Ba4LaPd3O12 (C2/m) | r²SCAN | distance to the convex hull: 21 meV/atom | E_coh per atom: 4.91 eV/atom | N(EF): 0.43 per eV per atom | band value of the electronic specific heat coefficient: 20.4 mJ/(mol K²) | ρ_calc: 6.47 g/cm^3
La2PdAl (R3m) | r²SCAN | distance to the convex hull: 91 meV/atom | E_coh per atom: 4.45 eV/atom | N(EF): 0.93 per eV per atom | band value of the electronic specific heat coefficient: 8.80 mJ/(mol K²) | ρ_calc: 6.73 g/cm^3